Compound  Space group  Functional  Result
CsZr$_8$W$_{60}$Bi$_8$  P4/mmm, No. 123  r²SCAN+rVV10  volume of the conventional unit cell (77 atoms) 1493 Å³
Cs2KTl3I6  Cm  DFT (PBEsol)  unit-cell volume 1099 Å³; number of atoms in the cell 24
HfIrGa$_5$  P4/mmm, No. 123  r2SCAN meta-GGA  cell volume (Z = 1) 118.0 Å³
AlVO$_4$  P2/c, No. 13  DFT-LDA  unit cell volume 106.4 Å³; number of atoms in the cell 12
Lu$_{15}$Bi$_{16}$RhO$_{48}$  R3, No. 146  r²SCANh  cell volume V (hexagonal axes, 240 atoms) 3626 Å³; volume per atom 15.11 Å³
LuScCu$_2$O$_2$S$_2$  P4mm, No. 99  DFT (PBEsol)  volume of the conventional unit cell 109.7 Å³; number of atoms in the cell 8
CaZn2O3  Immm  rigid-ion Morse (force field)  unit cell volume (Z = 2) 133.4 Å³
SrZrPt$_2$Zn$_2$  P-3m1, No. 164  GAM  unit cell volume 129.5 Å³; number of atoms in the cell 6
ilmenite (TiFeO$_3$)  -  DFT (PBE)  conventional cell volume (hexagonal axes, 30 atoms) 316.4 Å³
Co$_2$PtPdNi$_4$  Pmm2, No. 25  DFT (PBEsol)  unit cell volume (Z = 1) 92.86 Å³
AuAg$_4$In$_3$  P-6m2, No. 187  PET-OMat-S (machine-learned potential)  unit cell volume 169.0 Å³; number of atoms in the cell 8
La2CoIr3B4C2  P-4m2  r2SCAN meta-GGA  volume of the unit cell (12 atoms) 153.3 Å³